Calculated properties

| formula | space group | case | theory | remark | result |
|---|---|---|---|---|---|
| C12H15NO6 | #4 | - | r2SCAN+rVV10 | - | mean Bader atomic volume of carbon 8.4 Å3; mean Bader atomic volume of hydrogen 5.9 Å3; mean Bader atomic volume of oxygen 16.1 Å3; mean Bader atomic volume of nitrogen 13.6 Å3 |
| AlWO5 | #7 | - | HSE06+D3 | - | net spin moment 0.00 Bohr magnetons per atom |
| TaV3Pd4 | #25 | - | PET-OMat-S (machine-learned potential) | - | Hill shear modulus 42.76 GPa; isotropic Young's modulus in the Voigt–Reuss–Hill (VRH) scheme 119.0 GPa; ν (Hill average) 0.391; speed of sound (longitudinal, polycrystalline) 4.772 km/s; transverse wave speed cT in a polycrystalline solid 2.015 km/s; θD^el 275.3 K |
| hexagonal Ru(0001)/rock-salt LiH(100) junction, fit 2 | - | - | r2SCAN+rVV10 | this method failed a lab check: work of separation | work of separation 1.60 J/m^2 |
| Ti2NbFe | P4/mmm | - | DFT (r2SCAN) | - | second-order elastic constant C11 235 GPa; second-order elastic constant C12 80.7 GPa; second-order elastic constant C13 101 GPa; second-order elastic constant C33 197 GPa; second-order elastic constant C44 67.2 GPa; second-order elastic constant C66 26.2 GPa |
| KSb(CO3)2 | C2/c | - | hybrid DFT (HSE06) | - | theoretical E_gap 5.82 eV |
| Sr3TiTaO7 | #44 | - | r2SCAN+U | - | DOS(EF) 0.11 per eV per atom |
| L12 Fe3Ga | #221 | +2% equibiaxial strain in (001) | HSE03 | - | lowest q = 0 optical phonon frequency ν_opt (minus sign if imaginary) 187.3 cm^-1 |
| K2Pt2Ge | #71 | - | DFT (r2SCAN) | - | smallest principal value of the phonon-limited resistivity tensor at 300 K 13.15 μΩ·cm; maximum-to-minimum directional resistivity ratio 35.73; phonon-limited resistivity at 77 K from the Ziman formula (r2SCAN) 5.42 μΩ·cm; r2SCAN relative temperature coefficient of the electron-phonon resistivity, d(ln ρ)/dT, at 300 K 0.343 % per K; r2SCAN Drude scattering time τ at 300 K 7.5 fs; plasma energy ħω_p (r2SCAN) 5.07 eV |
| BaZr(BO3)2 | R-3c | - | hybrid DFT (HSE06) | - | 300 K lattice thermal conductivity (LTC) along a from the Peierls–Boltzmann equation using HSE06 2.46 W m⁻¹ K⁻¹; b-axis lattice thermal conductivity at 300 K (HSE06, phonon BTE) 2.46 W m⁻¹ K⁻¹; κL along c at 300 K (HSE06, phonon BTE) 1.84 W m⁻¹ K⁻¹; mean free path above which phonons carry half of the heat at 300 K (Boltzmann transport, HSE06) 7.2 nm; isotopically pure mean κL at 300 K (HSE06, BTE) 2.29 W m⁻¹ K⁻¹; 4-phonon scattering normalised by total scattering for heat-transporting modes at 300 K (phonon Boltzmann equation, HSE06 hybrid DFT) 26.0 % |
| Y8Si3PS4 | #166 | - | DFT (r2SCAN) | - | L* 65; a* (CIELAB colour) 2; CIE 1976 b* coordinate 4; C*ab 5 |
| NiPd6In | #123 | - | DFT (r2SCAN) | - | DOS(EF) 1.00 per eV per atom |
| Ba2AlNbO6 | Fm-3m | interstitial H | r2SCAN with HSE06 band edges | further charges may be stable | N_unpaired (q = +1) 0.00; N_unpaired (q = 0) 1 |
| KMn2F7 | #65 | - | DFT (r2SCAN) | - | lattice constant a 6.107 angstrom |
| CuPtRhS4 | #74 | - | r2SCAN + SOC | The undoped crystal's own electrons and holes change the coefficient by 10 μV/K or more up to 10¹⁹ per cm³ at 600 K and up to 10²⁰ at 900 K, and the second set's often at heavier doping and lower temperature too. Those values, of which some even have their sign reversed, hang on the gap, and on giving electrons and holes the same relaxation time. r2SCAN usually makes a gap too narrow. HSE06 gives these bands a gap of 1.32 eV | undoped a-axis Seebeck coefficient at 600 K -348 μV K⁻¹; undoped a-axis Seebeck coefficient at 900 K -266 μV K⁻¹; Seebeck coefficient along b at zero doping and T = 600 K -485 μV K⁻¹; Seebeck coefficient along b at zero doping and T = 900 K -354 μV K⁻¹; intrinsic Seebeck coefficient along the c axis at 600 K -484 μV K⁻¹; intrinsic Seebeck coefficient along the c axis at 900 K -343 μV K⁻¹ |
| Hf2SnSiO8 | #35 | - | DFT-PBEsol | - | hole effective mass mh* harmonically averaged over directions 2.023 mₑ; Hill shear modulus 113.8 GPa; isotropic Young's modulus in the Voigt–Reuss–Hill (VRH) scheme 292.2 GPa; ν (Hill average) 0.284; speed of sound (longitudinal, polycrystalline) 6.938 km/s |
| Ti2ZnBi(001) | #123 | - | DFT (r2SCAN) | - | E_surf 0.35 J/m^2 |
| F-43m ScPtSb(110) on P63/mmc BN(0001) | - | - | r2SCAN+rVV10 with HSE06 band edges | - | barrier height for holes going from ScPtSb to BN 3.18 eV; barrier height for electrons going from BN to ScPtSb -1.56 eV |
| Bi6SnSe10 | #166 | - | r2SCAN+rVV10 | - | dE_g/dP -121 meV/GPa; theoretical band gap volume deformation potential 3.92 eV; theoretical logarithmic volume derivative of the minimum direct bandgap 3.92 eV; bulk modulus 32.3 GPa |
| TiVCr | #63 | - | DFT (r2SCAN) | - | electric field gradient (EFG) Vzz at titanium nuclei -1.28 ×10²¹ V/m²; electric field gradient asymmetry η at the titanium nucleus 0.26; modulus of the titanium nuclear quadrupole coupling e²Qq/h 7.66 MHz; maximum titanium nuclear quadrupole resonance (NQR) frequency 1.63 MHz; electric field gradient (EFG) Vzz at vanadium nuclei 0.40 ×10²¹ V/m²; electric field gradient asymmetry η at the vanadium nucleus 0.85 |
| Mg3CdTe4 | #215 | holes | HSE06 + SOC | - | thermopower S with 1e+18 carriers/cm³ at 600 K 621 μV K⁻¹; thermopower S with 1e+19 carriers/cm³ at 600 K 424 μV K⁻¹; thermopower S with 1e+20 carriers/cm³ at 600 K 233 μV K⁻¹; thermopower S with 1e+21 carriers/cm³ at 600 K 89 μV K⁻¹ |
| Ba2YGaTe5 | Cmc21 | - | DFT (r2SCAN) | - | a-axis lattice thermal conductivity at 300 K (r2SCAN, phonon BTE) 2.24 W m⁻¹ K⁻¹; component of the lattice thermal conductivity tensor along b at 300 K (DFT-r2SCAN, BTE) 0.51 W m⁻¹ K⁻¹; c-axis κ_lat at 300 K from first-principles Boltzmann transport (r²SCAN) 0.77 W m⁻¹ K⁻¹; r2SCAN BTE mean free path Λ50 at 50% thermal conductivity accumulation at 300 K 20.1 nm; mean κ_lat at 300 K with no phonon–isotope scattering (r2SCAN phonon BTE) 1.18 W m⁻¹ K⁻¹; 4-phonon to total scattering rate ratio for heat-carrying modes (phonon BTE, r2SCAN, 300 K) 8.3 % |
| Na2MnSnSe4 | #82 | - | DFT (r2SCAN) | - | theoretical E_gap 1.46 eV |
| Li4Be3O5(110) | #5 | - | DFT (r2SCAN) | - | E_surf 0.88 J/m^2 |